Compound & Symmetry & System & Functional & Remark & Result \\
\hline
BaSn2O3 & C2/c & O vacancy, site 4e at 0 0.63 0.25, in the growth that favours it most & r2SCAN with HSE06 band edges & further charges may be stable & formation energy at the VBM for charge state +2 -0.03 eV; formation energy at the VBM for charge state +1 0.15 eV; formation energy at the VBM for charge state 0 0.72 eV \\
lutetium tin carbide (Lu3SnC) & Pm-3m & - & PBEsol+SOC & doubtful: it includes the strain energy of another functional's geometry & enthalpy of formation -0.70 eV atom⁻¹ \\
amorphous 56ZnO-30SiO2-14SnO2 (mol%) & - & - & r2SCAN+rVV10 & a learned potential made the glass; this method failed its lab check; its conductivities tend to be low & κ_AF(300 K) 0.691 W m-1 K-1; heat diffusivity at 300 K 0.290 mm²/s \\
P21/m V2O5(001) on Fm-3m Rb2Te(111) & - & - & r2SCAN+rVV10 & - & work per unit area to separate the interface into two free surfaces 1.09 J/m²; shortest nearest-neighbour distance across the interface 2.67 Å; interface dipole 3.88 eV \\
(010) ordered Hg0.5Zn0.5Se surface & Cm & 6.2 Å film & PBEsol & - & surface energy γ 0.31 J/m² \\
KAlTi2O6 & C2/c & - & r²SCAN & - & electron band mass 5.80 m_e \\
rutile tin dioxide & P42/mnm & nearest-neighbor Zn(Sn)–V(O) pair & r²SCAN & - & binding energy of the complex for Zn(Sn)[-] + V(O)[2+] ⇌ (Zn(Sn)-V(O))[+] (positive = bound) 1.87 eV; binding energy of the complex for Zn(Sn)[2-] + V(O)[2+] ⇌ (Zn(Sn)-V(O))[0] (positive = bound) 2.61 eV \\
copper magnesium selenide (CuMg2Se6) & P21/c & - & r2SCAN+rVV10 & - & enthalpy of formation -0.66 eV atom⁻¹ \\
trirutile zinc tantalate & - & Co(Zn) & r2SCAN with HSE06 band edges & further charges may be stable & (3+/2+) thermodynamic transition level above the valence band edge 0.69 eV; (3+/2+) thermodynamic transition level below the conduction band edge 3.78 eV; (2+/+) thermodynamic transition level above the valence band edge 1.04 eV; (2+/+) thermodynamic transition level below the conduction band edge 3.43 eV; (+/0) thermodynamic transition level above the valence band edge 1.56 eV; (+/0) thermodynamic transition level below the conduction band edge 2.91 eV \\
CsTlAsH & P3m1 & - & r2SCAN+rVV10 & - & EFG tensor eigenvalue V_zz for As 20.5 ×10²¹ V/m²; EFG asymmetry (As) 0.00; As NQCC (absolute value) 154 MHz; highest-frequency As NQR line 77.2 MHz; EFG tensor eigenvalue V_zz for H 1.31 ×10²¹ V/m²; EFG asymmetry (H) 0.00 \\
lead cadmium sulfide (Pb5CdS6) & C2/m & - & PBEsol & - & atomic volume 24.7 Å³ per atom \\
scandium nickel carbide (ScNiC2) & Amm2 & - & TM & - & electronic DOS in a window of about ±0.2 eV centered on the Fermi energy 0.360 states/eV per atom; average Fermi velocity 3.064 10⁵ m/s \\